Simulation summary

We ran r²SCAN+DMFT at 600 K with no U on the anions and a fixed double counting on Zr$_{3}$Co$_{3}$Sb$_{3}$H$_{2}$ in P$\bar{6}$2m, #189 and found that its visible light transmittance of a 10 nm metal film (DMFT) is 20 %, its PM-phase bandgap E$_{g}$ in the DMFT calculation of optical spectra is 0.0 eV, its ∫σ$_{DMFT}$(ω)dω/∫σ$_{band}$(ω)dω for ħω below 0.5 eV is 91 %, its DMFT-calculated linear absorption coefficient for 5000 nm light is 22.7 per μm, its DMFT reflectance at 5000 nm is 82 % and its solar absorptance α$_{s}$ of a planar surface (DMFT) is 47.1 %.